Computed values

crystal & space group & case & theory & result \\
\hline
CsK$_{2}$Bi & Fm$\bar{3}$m & - & r2SCAN+rVV10 & mean Bader charge on cesium atoms 0.60 e; mean Bader charge on potassium atoms 0.70 e; mean Bader charge on bismuth atoms -2.01 e \\
TlCdCl$_{3}$ & Pnma & conduction-band electrons & r2SCAN with spin–orbit coupling & Seebeck coefficient S at T = 300 K and doping concentration 1e+18 cm⁻³ -543 uV/K; Seebeck coefficient S at T = 300 K and doping concentration 1e+19 cm⁻³ -344 uV/K; Seebeck coefficient S at T = 300 K and doping concentration 1e+20 cm⁻³ -148 uV/K; Seebeck coefficient S at T = 300 K and doping concentration 1e+21 cm⁻³ -24 uV/K \\